Formula  Symmetry  Functional  Result  lab value
Al8N7As  #42  PET-OMAD-S+D3(BJ) (machine-learned potential)  formation energy -1.2 eV/atom  -
Y2Co(SO4)2(TeO3)2  #2  r²SCAN+U  electron effective mass along the a axis 21 m0  -
Ca3Rh2Ag  #123  DFT-r2SCAN  modulus of rigidity (G) 26.5 GPa; elastic modulus (E) 69.2 GPa; Poisson's ratio σ 0.30; density ρ 5.64 g/cm³; modulus of hydrostatic compression 59.2 GPa; universal anisotropy index (5G_V/GR + KV/KR − 6) 0.21  -
orthorhombic SiSe2  #72  PBE0  calculated band gap Eg 4.0 eV  SiSe2 (phase not stated): band gap 2.4 eV